| crystal | space group | functional | result |
|---|---|---|---|
| Cu₂IrNi₅ | Immm | DFT (r2SCAN) | unit cell volume (Z = 2) 180.8 Å³ |
| TiGe | P4/mmm | DFT-LDA | unit cell volume 29.81 Å³; number of formula units Z 1 |
| zinc blende InP | - | BLYP | volume of the conventional unit cell (Z = 4) 227.7 Å³ |
| Cr3RuRh4 | I4/mmm | DFT (r2SCAN) | unit cell volume 217.6 Å³; number of atoms in the cell 16 |
| tetragonal perovskite BaO₃Pb | - | DFT (PBEsol) | unit cell volume 312.4 Å³; number of atoms in the cell 20 |
| L12 InPt₃ | - | vdW-DF-C09 | unit cell volume (Z = 1) 64.47 Å³ |
| Au₂Ga₂S₃Te | C2 | hybrid DFT (HSE06) | volume of the conventional unit cell 380.0 Å³; number of formula units Z 2 |
| InGaPAs | R3m | DFT (PBE) | volume of the unit cell (hexagonal axes, 12 atoms) 301.1 Å³ |